According to r2SCAN+rVV10, C₁₂H₆O₃ (C2/c) has a hole eff. mass (c direction) of 1.5 mₑ and a m*_h,b of 3.2 mₑ. At the Boltzmann equation in r2SCAN level, TiSrGeO₅ (P2₁/c) shows a coherence fraction κ_C/(κ_P + κ_C) at 300 K from r2SCAN BTE calculations of 17.24 %, a ratio of maximum to minimum directional lattice thermal conductivity at 300 K from the Boltzmann transport equation with the r2SCAN functional of 1.56, a r2SCAN phonon thermal conductivity κ_ph in the direction of poorest heat conduction at 300 K of 3.21 W m-1 K-1, a mean relative phonon linewidth at 300 K (BTE, r2SCAN) of 2.58 % and an isotropic average of the lattice thermal conductivity tensor at 300 K (Boltzmann transport, r2SCAN meta-GGA) of 3.99 W m-1 K-1. At the r2SCAN level, BiZnIr (I4/mmm) shows an Ir 5d electron count per atom (filled states) of 8.4, an occupied Ir 5d band centre relative to E_F of -2.62 eV, a Zn 3d electron count per atom (filled states) of 10, an occupied Zn 3d band centre relative to E_F of -7.57 eV, a Bi 6s electron count per atom (filled states) of 1.9 and an occupied Bi 6s band centre relative to E_F of -11.19 eV. At the r2SCAN level, a dilute Cu dopant in Zr₅Si₂C₂N₆ (R3̄m) shows a solution energy of Cu of 2.32 eV, a dissolution energy of copper at saturation of 2.32 eV, a Cu solute misfit volume ΔV of -2.6 Å³ and a solution enthalpy difference (at saturation minus from the element) of 0.00 eV. According to r2SCAN, PdTa (P4/nmm) (biaxially strained by +3% in the (001) plane, cell otherwise fixed) (remark: without LO-TO splitting) has a highest-frequency Γ mode without LO–TO splitting of 176 cm^-1. At the MACE-MPA-0 (machine-learned potential) level, CoRh₂Mo₃ (P6̄m2) shows an elastic constant C44 of 81.63 GPa, a Hill-averaged Poisson ratio of 0.340, a longitudinal sound velocity v_l (polycrystalline) of 5.979 km s⁻¹, a v_t (polycrystal) of 2.945 km s⁻¹ and a Debye characteristic temperature from elastic data of 405.7 K. According to r2SCAN, SnCa₃Se₄ (P4/mmm) has a calculated E_g of 0.55 eV. At the r2SCAN+U level, Fe₄OF₇ (Cmc2₁) shows a magnetic polarization J of 0.081 T.